First-principles data

revTPSS gives orthorhombic titanium molybdenum nitride (Ti₃MoN₂) (Imm2) (remark: doubtful: it includes the strain energy of another functional's geometry) a formation energy of -1.10 eV/atom.
r²SCAN predicts that rhombohedral LiY₄ZnAl₂ intermetallic (R3̄m) has a volume-normalized absorption cross section of a small nanosphere in water (400–700 nm) of 15 μm²/μm³ and a volume-normalized absorption cross section of a small nanosphere in water (700–1350 nm) of 5.5 μm²/μm³.
r²SCAN predicts that Nb6RuAl (Pm-3) has an optical reflectivity R at 450 nm of 61 %, an optical reflectivity R at 550 nm of 66 %, an optical reflectivity R at 633 nm of 70 % and an optical reflectivity R at 650 nm of 71 %.
r2SCAN with HSE06 band edges predicts that N on the O site (N_O) in zircon-type scandium orthoarsenate (remark: further charges may be stable) has a zero-phonon line for electron capture in charge state 0 of 3.33 eV, a relaxation energy for electron capture in charge state 0 of 1.03 eV, a mean phonon energy of the q → q − 1 electron-capture transition with q = 0 of 65 meV, a lower bound on the electron–phonon coupling strength (Huang–Rhys S) for electron capture at defect charge 0 of 15.9 and a free-to-bound emission peak (radiative electron capture, initial q = 0) of 2.30 eV.
r²SCAN gives tetragonal silver zinc aluminum selenide (AgZn₂AlSe₄) (I4̄2m) an effective mass of electrons in the (001) plane of 0.15 m_e and a conduction-band effective mass along c of 0.15 m_e.
r²SCAN gives tetragonal Ti₅Ru₄Ir intermetallic (P4/mmm) a total spin magnetic moment with spin-orbit coupling of 0.00 μB per formula unit.
r²SCAN gives orthorhombic KMgB₃O₆ (C222₁) a magnetic moment of 0.00 μ_B/atom.
r2SCAN+U predicts that a (121̄) slab of monoclinic BaMn(PO₄)F₂ (P2₁/c) (F termination above F (out of OF), O, 2 Mn and O, from the bulk band edges) has a valence band maximum below the vacuum level of 6.74 eV.
r2SCAN+U+rVV10 gives monoclinic V₃(PO₄)₄ (C2/c) an opposite-spin valence band edge below the VBM of 0.85 eV and an E_CBM(opposite spin) − E_CBM of 0.81 eV.
r2SCAN+rVV10 predicts that monoclinic C₁₆H₁₄CoN₈ (P2₁/c) has a 3d-projected electron count per Co site in the occupied bands of 7.2, a DOS-weighted average of E − E_VBM over occupied Co 3d states of -2.01 eV, a 2p-projected electron count per C site in the occupied bands of 2.6, a DOS-weighted average of E − E_VBM over occupied C 2p states of -5.63 eV, a 2p-projected electron count per N site in the occupied bands of 3.5 and a DOS-weighted average of E − E_VBM over occupied N 2p states of -4.59 eV.
r²SCAN predicts that cubic Ca₂AgGa intermetallic (Fm3̄m) has an absorptive part of the interband relative permittivity at 0.5 eV of 74, an absorptive part of the interband relative permittivity at 0.75 eV of 24, an absorptive part of the interband relative permittivity at 1 eV of 11, an absorptive part of the interband relative permittivity at 1.25 eV of 6.1, an absorptive part of the interband relative permittivity at 1.5 eV of 4.9 and an absorptive part of the interband relative permittivity at 2 eV of 5.6.
r²SCAN predicts that cubic ScCuAuIn intermetallic (F4̄3m) has a λ at the reflectance dip of 390 nm and a reflectivity at the dip of 41 %.
r²SCAN gives orthorhombic Cu₂SiSe₃ (Imm2) a Si–Se nearest-neighbor distance of 2.26 angstrom and a Cu–Se nearest-neighbor distance of 2.38 angstrom.
r²SCAN gives tetragonal Y₂CuZnAs₂O₂ (P4̄m2) ((110) in-plane biaxial strain of +0.8%) a min. optical phonon freq. at Γ (imag. as negative) of 51.95 cm^-1.
r²SCAN predicts that monoclinic magnesium beryllium sulfide (MgBeS₂) (Cm) (remark: signs depend on the cell's orientation) has a piezoelectric strain coefficient d31 of -0.2 pC/N, a piezoelectric strain coefficient d32 of 0.1 pC/N, a piezoelectric strain coefficient d33 of -0.1 pC/N and a piezoelectric strain coefficient d35 of -1.9 pC/N.
HSE gives As on the O site (As_O) in a-O₀.₆₆₆₇Si₀.₃₃₃₃ (mean value for the sites sampled) (remark: this method failed its lab check; a learned potential made the glass; HSE06 spreads holes too much in silica) a (+1/0) donor level above the valence band of 2.72 eV, a (+1/0) donor level below the conduction band of 4.78 eV, a (0/−1) acceptor level above the valence band of 5.08 eV and a (0/−1) acceptor level below the conduction band of 2.42 eV.
r2SCAN+U+rVV10 shifted to the HSE06 gap gives RbKMn2Br6 (C2/c) a direct optical absorption onset E_onset at 1 μm⁻¹ of 4.93 eV, a calculated absorption onset energy minus bandgap of 0.05 eV, a direct optical absorption onset E_onset at 10 μm⁻¹ of 5.30 eV, a direct-transition absorption coefficient α(589 nm) of 0.00 per μm and an ideal solar cell efficiency for a 0.5 μm thick absorber with direct absorption only of 0.0 %.
r²SCAN predicts that hexagonal scandium hafnium boride (ScHfB₄) (P6/mmm) has a V/N of 10.0 Å³/atom.
r2SCAN+U predicts that Tl5Ce2Br12 (C2/m) has a Ce–Br nearest-neighbor distance of 2.85 angstrom and a Tl–Br nearest-neighbor distance of 2.97 angstrom.
r2SCAN+rVV10 predicts that orthorhombic C₄H₁₂Cl₄N₂Pt (Cmce) has a zz component of the N electric-field-gradient tensor in its principal axis system of -1.85 ×10²¹ V/m², an asymmetry parameter of the electric field gradient at N of 0.76, an unsigned quadrupole coupling constant (QCC) of N of 0.913 MHz, a highest-frequency N NQR line of 0.857 MHz, a zz component of the C electric-field-gradient tensor in its principal axis system of 3.93 ×10²¹ V/m² and an asymmetry parameter of the electric field gradient at C of 0.37.
r2SCAN+rVV10 with HSE06 band edges predicts that the C(0001) [P6₃/mmc]/PbI₂(0001) [P6₃mc] [4H polytype] interface (remark: this method failed a lab check: a barrier's change between two metals on one substrate) has a barrier height ΦBp of 1.77 eV.
the Bethe-Salpeter equation (on r2SCAN's bands, from HSE06's gap) gives tetragonal barium molybdate(VI) (gap: HSE06) a first optically allowed excitonic transition energy (using the HSE06 bandgap) of 3.77 eV.
r²SCAN gives Er2OS2 (P21/c) (at 300 K) an ω at 50% κph accumulation of 44 cm^-1 and an ω at 90% κph accumulation of 129 cm^-1.
r²SCAN predicts that Nd2HfS5 (Pnma) (at 300 K) has an ω at 50% κph accumulation of 44 cm^-1 and an ω at 90% κph accumulation of 111 cm^-1.